Simulation summary

compound	case	functional	remark	result
amorphous Y2O3	interstitial H, mean over sites	HSE	this method missed its lab check; a learned potential made the glass	vertical level above valence band (charge 0 to +1) 3.26 eV; vertical level below conduction band (charge 0 to +1) 1.88 eV; vertical level above valence band (charge -1 to 0) 0.09 eV; vertical level below conduction band (charge -1 to 0) 5.05 eV
amorphous Al3O3N	O vacancy, mean over sites	HSE	this method missed its lab check in oxides; a learned potential made the glass; only 1 of 6 sites gave a value	vertical level above valence band (charge +2 to +1) 4.66 eV; vertical level below conduction band (charge +2 to +1) 0.01 eV
amorphous SrTiO3	Ge on Ti's site, mean over sites	HSE	this method missed its lab check; a learned potential made the glass; only 3 of 6 sites gave a value	vertical level above valence band (charge +1 to 0) 2.67 eV; vertical level below conduction band (charge +1 to 0) 2.15 eV
a-ZrO2	Pb replacing Zr, mean over sites	HSE	this method missed its lab check; a learned potential made the glass	vertical level above valence band (charge 0 to -1) 4.30 eV; vertical level below conduction band (charge 0 to -1) 0.91 eV; vertical level above valence band (charge -1 to 0) 1.78 eV; vertical level below conduction band (charge -1 to 0) 3.43 eV; vertical level above valence band (charge -1 to -2) 3.64 eV; vertical level below conduction band (charge -1 to -2) 1.57 eV